{"formula": "GaP (gallium phosphide)", "case": "Ga vacancy defect neighboring P-site O", "xc": "DFT (r2SCAN)", "transition level above valence band (0/-1) [eV]": 0.35, "transition level above valence band (-1/-2) [eV]": 0.62}
{"formula": "β-Ga2O3", "sg": "C2/m", "case": "P on Ga's site, site 4i at 0.09 0 0.29", "xc": "hybrid DFT (HSE06)", "remark": "further charges may be stable", "transition level above valence band (+2/+1) [eV]": 4.09, "transition level below conduction band (+2/+1) [eV]": 0.12, "transition level above valence band (+1/0) [eV]": 4.18, "transition level below conduction band (+1/0) [eV]": 0.03}
{"formula": "C-type scandia", "case": "Sc vacancy defect neighboring Sc-site Si", "xc": "PBE0", "remark": "the host may rearrange around Si_Sc–v_Sc(+2); the host may rearrange around Si_Sc–v_Sc(+1)", "transition level above valence band (+2/+1) [eV]": 1.16}
{"formula": "HfAs2O7", "sg": "P21/c", "case": "Al on Hf's site", "xc": "r²SCAN with HSE06 band edges", "remark": "further charges may be stable", "transition level above valence band (0/-1) [eV]": 1.86, "transition level below conduction band (0/-1) [eV]": 4.39}
{"formula": "monoclinic Y2OS2", "sg": "P2_1/c", "case": "S-site Cl, 4e (0.18, 0.63, 0.58)", "xc": "r²SCAN with HSE06 band edges", "transition level above valence band (+1/0) [eV]": 3.48, "transition level below conduction band (+1/0) [eV]": 0.10}
{"formula": "rhombohedral ZnAlSbTe", "sg": "R3m", "case": "antisite Sb on the Te sublattice", "xc": "hybrid DFT (HSE06)", "transition level above valence band (0/-1) [eV]": 0.05, "transition level below conduction band (0/-1) [eV]": 2.00}
{"formula": "hexagonal Ba3Ir(CN)3", "sg": "P6_3/m", "case": "Ir vacancy defect", "xc": "DD-RSH-CAM", "transition level above valence band (+3/+2) [eV]": 0.16, "transition level below conduction band (+3/+2) [eV]": 1.33, "transition level above valence band (+2/+1) [eV]": 0.76, "transition level below conduction band (+2/+1) [eV]": 0.73}
{"formula": "tetragonal Be2SeS", "sg": "I-42d", "case": "Be vacancy defect", "xc": "hybrid DFT (HSE06)", "remark": "further charges may be stable", "transition level above valence band (-1/-2) [eV]": 1.44, "transition level below conduction band (-1/-2) [eV]": 2.26}
{"formula": "Ga2SiSe", "sg": "I-42d", "case": "interstitial Se", "xc": "r²SCAN with HSE06 band edges", "remark": "further charges may be stable", "transition level above valence band (0/-2) [eV]": 1.51, "transition level below conduction band (0/-2) [eV]": 0.24}
{"formula": "orthorhombic ZnGaON", "sg": "Pca2_1", "case": "O-site C", "xc": "r²SCAN with HSE06 band edges", "transition level above valence band (+1/0) [eV]": 0.97, "transition level below conduction band (+1/0) [eV]": 1.71, "transition level above valence band (0/-1) [eV]": 1.76, "transition level below conduction band (0/-1) [eV]": 0.91, "transition level above valence band (-1/-2) [eV]": 2.60, "transition level below conduction band (-1/-2) [eV]": 0.08}
{"formula": "monoclinic Dy2O3", "sg": "C2/m", "case": "O vacancy, site 4i at 0.03 0 0.66", "xc": "hybrid DFT (HSE06)", "remark": "4f levels left out", "transition level above valence band (-1/-2) [eV]": 5.37, "transition level below conduction band (-1/-2) [eV]": 0.19}
{"formula": "rhombohedral GeSb2Te4 (GST124)", "sg": "R3m", "case": "Ge self-interstitial", "xc": "r²SCAN+rVV10 with HSE06 band edges", "remark": "further charges may be stable", "transition level above valence band (+2/0) [eV]": 0.31, "transition level below conduction band (+2/0) [eV]": 0.09}
{"formula": "kesterite Ag2ZnSnTe4", "case": "Sn-site Sb", "xc": "r²SCAN+rVV10 with HSE06 band edges", "transition level above valence band (+1/0) [eV]": 0.34, "transition level below conduction band (+1/0) [eV]": 0.54, "transition level above valence band (0/-1) [eV]": 0.80, "transition level below conduction band (0/-1) [eV]": 0.08}
{"formula": "orthorhombic SrSnO3", "sg": "Pnma", "case": "Sb on Sn's site", "xc": "hybrid DFT (HSE06)", "remark": "further charges may be stable", "transition level above valence band (+1/0) [eV]": 3.51, "transition level below conduction band (+1/0) [eV]": 0.02}
{"formula": "2H-tungsten disulfide", "sg": "P6_3/mmc", "case": "W vacancy defect neighboring W-site Mo", "xc": "hybrid DFT (HSE06)", "remark": "Mo_W–v_W(-3) may not be converged", "transition level above valence band (-2/-3) [eV]": 1.40, "transition level below conduction band (-2/-3) [eV]": 0.11}
{"formula": "cristobalite-like GeSe2", "sg": "I-42d", "case": "Se on Ge's site", "xc": "r²SCAN+rVV10 with HSE06 band edges", "transition level above valence band (+2/0) [eV]": 0.45, "transition level below conduction band (+2/0) [eV]": 1.92, "transition level above valence band (0/-1) [eV]": 1.47, "transition level below conduction band (0/-1) [eV]": 0.90, "transition level above valence band (-1/-2) [eV]": 1.84, "transition level below conduction band (-1/-2) [eV]": 0.53}
{"formula": "cubic CdZn3Te4", "sg": "P-43m", "case": "Cd-site Li", "xc": "r²SCAN+rVV10 with HSE06 band edges", "transition level above valence band (0/-1) [eV]": 0.08, "transition level below conduction band (0/-1) [eV]": 1.96}
{"formula": "orthorhombic GaAl3N4", "sg": "Pmn2_1", "case": "antisite N on the Ga sublattice", "xc": "DD-RSH-CAM", "transition level above valence band (+2/+1) [eV]": 1.61, "transition level below conduction band (+2/+1) [eV]": 4.13, "transition level above valence band (+1/0) [eV]": 2.76, "transition level below conduction band (+1/0) [eV]": 2.97, "transition level above valence band (0/-1) [eV]": 2.96, "transition level below conduction band (0/-1) [eV]": 2.77}
{"formula": "monoclinic Sr2MgTeO6", "sg": "C2/m", "case": "Sr-site Li", "xc": "DD-RSH-CAM", "transition level above valence band (0/-1) [eV]": 1.91, "transition level below conduction band (0/-1) [eV]": 4.48}
{"formula": "monoclinic MgP2O6 (magnesium metaphosphate)", "sg": "C2/c", "case": "O-site S, Wyck. 8f, x/a = 0.08, y/b = 0.11, z/c = 0.15", "xc": "DD-RSH-CAM", "transition level above valence band (+1/0) [eV]": 2.45, "transition level below conduction band (+1/0) [eV]": 8.24}
{"formula": "K3AlAs2", "sg": "P-1", "case": "Mg on Al's site, site 2i at 0.43 0.28 0.08", "xc": "r²SCAN+rVV10 with HSE06 band edges", "remark": "further charges may be stable", "transition level above valence band (0/-1) [eV]": 0.36, "transition level below conduction band (0/-1) [eV]": 0.79}
{"formula": "MgCdTe2", "sg": "R3m", "case": "Cd on Te's site, site 3a at 0 0 0.88", "xc": "DD-RSH-CAM", "transition level above valence band (+2/+1) [eV]": 1.44, "transition level below conduction band (+2/+1) [eV]": 1.33, "transition level above valence band (+1/0) [eV]": 1.51, "transition level below conduction band (+1/0) [eV]": 1.25, "transition level above valence band (0/-1) [eV]": 2.32, "transition level below conduction band (0/-1) [eV]": 0.45}
{"formula": "layered perovskite Ca3Ti2O7", "case": "antisite Ca on the Ti sublattice", "xc": "r²SCAN with HSE06 band edges", "transition level above valence band (-1/-2) [eV]": 1.31, "transition level below conduction band (-1/-2) [eV]": 2.75}
{"formula": "Zn2Sn2As3P", "sg": "C2", "case": "O on P's site", "xc": "r²SCAN+rVV10 with HSE06 band edges", "remark": "further charges may be stable", "transition level above valence band (+1/-1) [eV]": 0.48, "transition level below conduction band (+1/-1) [eV]": 0.49}